Calculated properties

Formula, Space group, Functional, ρ [g cm⁻³], Average nearest-neighbour interatomic distance [Å], Unit-cell parameter a [Å], Unit-cell edge length b [Å], Lattice constant c [Å], "⟨d_NN⟩ (Mo site, 4-fold coordination) [Å]"
orthorhombic Mo2WO6, C222, DFT-PBEsol, 4.088, 1.844, 5.637, 9.476, 7.175, 1.881